First-principles data

C16H14N2O4Zn [#2] / r2SCAN+rVV10 / cell volume V: 754.8 Å³ / number of formula units Z: 2
In(OH)3 [#148] / AM05 / volume of the unit cell (hexagonal axes, Z = 12): 751.0 Å³